First-principles data

Ga4Bi [Imma] by r²SCAN (remark: elastically unstable) -> elastic constant C11 70.1 GPa, elastic constant C12 37.2 GPa, elastic constant C13 40.0 GPa, elastic constant C22 68.4 GPa, elastic constant C23 37.2 GPa, elastic constant C33 83.8 GPa
Immm Ti3B4(001) on Fm-3m TiN(100) by r2SCAN+rVV10 -> work of separation per unit area 1.93 J m⁻², minimum interfacial distance 2.19 angstrom, contact potential difference V_CPD 1.01 eV
zavaritskite (BiOF) by r²SCAN -> conduction-band effective mass parallel to the ab plane 0.36 mₑ, electron effective mass me* along the c direction 1.1 mₑ
Fr3WF8 [I-42m] by r2SCAN+U shifted to the HSE06 gap -> RI at 589 nm (polarization ⊥ c) 1.65, refractive index at 589 nm for light polarized along c 1.67
tetragonal AgCu₂SbS₄ [I4̄2m], electrons in the conduction band by HSE06 with spin–orbit coupling -> Seebeck coefficient S at T = 600 K and doping concentration 1e+18 cm⁻³ -357 μV K⁻¹, Seebeck coefficient S at T = 600 K and doping concentration 1e+19 cm⁻³ -181 μV K⁻¹, Seebeck coefficient S at T = 600 K and doping concentration 1e+20 cm⁻³ -103 μV K⁻¹
Sr2MgAu4Sn3 [P-4m2] by r²SCAN -> CIELAB lightness L* 80, colour parameter a* -2, CIELAB yellow-blue coordinate b* 5, metric chroma C*ab 5
monoclinic KGeBr₃ [P2₁/m] by r2SCAN+rVV10 shifted to the HSE06 gap -> direct optical absorption onset E_onset at 1 μm⁻¹ 3.90 eV, calculated excess of the optical onset over the energy gap 0.10 eV, direct optical absorption onset E_onset at 10 μm⁻¹ 4.04 eV, optical absorption coefficient for vertical transitions at a wavelength of 589 nm 0.00 per μm, η_max of an ideal 0.5 μm thick solar cell (direct transitions only) 0.1 %
tetragonal Fr₂NbBr₄Cl₂ [I4/mmm] by r2SCAN+rVV10 -> E above hull 0.0 meV atom⁻¹, volumetric mass density 5.02 g cm⁻³, formation energy per atom including spin-orbit coupling -1.719 eV/atom
tetragonal Cu₂BeSnTe₄ [I4̄2m], temperature: 300 by r²SCAN -> four-phonon contribution to the total scattering rate of heat-carrying phonons at room temperature (BTE, r2SCAN) 13.7 %, MFP below which phonons contribute 50% of κ_lat at room temperature (r²SCAN, BTE) 236.7 nm
tetragonal SrRhIrGe₂ [P4/nmm] by r²SCAN -> DOS at EF with SOC 0.43 per eV per atom
triclinic Ga₇AlO₁₂ [P1̄] by r2SCAN with independent particles and HSE06's gap, where absorption reaches 1 per μm (remark: by direct transitions alone, 0.12 eV above the indirect gap) -> threshold energy hν for an absorption coefficient of 1 per micron 4.50 eV
V2Co2Pt [P4/mbm] by r²SCAN -> DOS at EF with SOC 0.40 per eV per atom, cohesive energy including spin-orbit coupling 4.98 eV/atom
tetragonal CsAgCdTe₂ [I4̄m2] by rev-vdW-DF2 -> optical absorption threshold at 10 per micron 2.288 eV, reflectivity R(λ = 589 nm) 29.43 %, refractive index at 589 nm 3.335, extinction coefficient k at 589 nm 0.337, refractive index at 193 nm 1.069, extinction coefficient k at 193 nm 1.810
triclinic CaBi₆V₄O₂₀ [P1̄], Pb on the Bi site, site 2i at 0.2 0.71 0.67 by r2SCAN with HSE06 band edges -> (-1/+1) transition level above the valence band 0.98 eV, (-1/+1) transition level below the conduction band 3.00 eV
Zn2SbBr [I-42d] by r²SCAN -> volumetric mass density 4.855 g cm⁻³, mean nearest-neighbour distance 2.599 angstrom, cell length a 6.007 angstrom, unit-cell parameter c 12.60 angstrom, average distance from the Sb site to its 4 nearest neighbors 2.550 angstrom
alpha-Ta₅Si₃ by r²SCAN -> plasma frequency 4.0 eV, rms electron speed at EF 0.55 ×10⁶ m/s, electron–phonon coupling-weighted log-average phonon energy ħω_log 19 meV, coupling-weighted RMS phonon energy 23 meV, λ⟨ω²⟩ 180 meV², λ-weighted median phonon energy 17 meV